r²SCAN+rVV10 gives RbLi₂OsCl₈ (P-1) an atomic volume of 24.4 A^3/atom.